Within HSE06 with spin-orbit coupling, orthorhombic RbKAuBi (No. 40) is found to have an E_g^dir − E_g (HSE06+SOC) of 0.25 eV.